Computed values

* Co2PtS4 in Fd-3m, 600 K: r2SCAN cubic anharmonic force as a percentage of the harmonic force at classical thermal displacements 25, percentage of the inverse lifetime of heat-carrying phonons due to four-phonon collisions 7, wave-like tunneling share of κ_L in percent 6
* RhVO4 in Cmcm, 600 K: r2SCAN cubic anharmonic force as a percentage of the harmonic force at classical thermal displacements 20, percentage of the inverse lifetime of heat-carrying phonons due to four-phonon collisions 7, wave-like tunneling share of κ_L in percent 2
* SrMn2AsP in I4mm, 600 K: r2SCAN cubic anharmonic force as a percentage of the harmonic force at classical thermal displacements 28, percentage of the inverse lifetime of heat-carrying phonons due to four-phonon collisions 24, wave-like tunneling share of κ_L in percent 8
* CuCoAlO4 in P4122, at 300 K: r2SCAN+U cubic anharmonic force as a percentage of the harmonic force at classical thermal displacements 15, percentage of the inverse lifetime of heat-carrying phonons due to four-phonon collisions 2, wave-like tunneling share of κ_L in percent 2
* orthorhombic ZnCl2, 300 K: r2SCAN+rVV10 cubic anharmonic force as a percentage of the harmonic force at classical thermal displacements 24, percentage of the inverse lifetime of heat-carrying phonons due to four-phonon collisions 21, wave-like tunneling share of κ_L in percent 15
* Li14P2O3N6 in P-3, 300 K: r2SCAN cubic anharmonic force as a percentage of the harmonic force at classical thermal displacements 16, percentage of the inverse lifetime of heat-carrying phonons due to four-phonon collisions 5, wave-like tunneling share of κ_L in percent 12
* Na4Ga3Ge3O12Br sodalite, 600 K: r2SCAN cubic anharmonic force as a percentage of the harmonic force at classical thermal displacements 24, percentage of the inverse lifetime of heat-carrying phonons due to four-phonon collisions 22, wave-like tunneling share of κ_L in percent 30
* chalcopyrite LiInTe2 in I-42d, 300 K: r2SCAN+rVV10 cubic anharmonic force as a percentage of the harmonic force at classical thermal displacements 24, percentage of the inverse lifetime of heat-carrying phonons due to four-phonon collisions 23, wave-like tunneling share of κ_L in percent 2
* LaTaO4 in C2/c, 300 K: r2SCAN cubic anharmonic force as a percentage of the harmonic force at classical thermal displacements 14, percentage of the inverse lifetime of heat-carrying phonons due to four-phonon collisions 9, wave-like tunneling share of κ_L in percent 11
* Cs2GeS4 in C2/m, 300 K: r2SCAN+rVV10 cubic anharmonic force as a percentage of the harmonic force at classical thermal displacements 22, percentage of the inverse lifetime of heat-carrying phonons due to four-phonon collisions 11, wave-like tunneling share of κ_L in percent 13
* HfZrRh2Sb2 in R3m, 600 K: r2SCAN cubic anharmonic force as a percentage of the harmonic force at classical thermal displacements 18, percentage of the inverse lifetime of heat-carrying phonons due to four-phonon collisions 7, wave-like tunneling share of κ_L in percent 1
* NiInCr4S8 in F-43m, at 300 K: r2SCAN cubic anharmonic force as a percentage of the harmonic force at classical thermal displacements 17, percentage of the inverse lifetime of heat-carrying phonons due to four-phonon collisions 7, wave-like tunneling share of κ_L in percent 2
* FeSbS in P21/c, 600 K: r2SCAN cubic anharmonic force as a percentage of the harmonic force at classical thermal displacements 18, percentage of the inverse lifetime of heat-carrying phonons due to four-phonon collisions 3, wave-like tunneling share of κ_L in percent 2
* MgZnTe2 in Cm, 300 K: r2SCAN+rVV10 cubic anharmonic force as a percentage of the harmonic force at classical thermal displacements 22, percentage of the inverse lifetime of heat-carrying phonons due to four-phonon collisions 19, wave-like tunneling share of κ_L in percent 1
* AsSeI in P21/c, 300 K: r2SCAN+rVV10 cubic anharmonic force as a percentage of the harmonic force at classical thermal displacements 18, percentage of the inverse lifetime of heat-carrying phonons due to four-phonon collisions 10, wave-like tunneling share of κ_L in percent 6
* Cs3(B12H12)Br in R-3m, 300 K: r2SCAN cubic anharmonic force as a percentage of the harmonic force at classical thermal displacements 16